Calculated properties

monoclinic scandium zinc sulfide (Sc$_{4}$ZnS$_{2}$) in P2$_{1}$/m, phosphorus incorporated on the sulfur sublattice (PS), 1-in-8 replacement | r2SCAN | DOS near E$_{F}$ (about ±0.4 eV): 0.597 states/eV per atom
tetragonal barium osmium rhodium phosphide (BaOsRhP$_{2}$) in I$\bar{4}$m2 | r2SCAN+SOC | DOS near E$_{F}$ (about ±0.4 eV): 0.356 states/eV per atom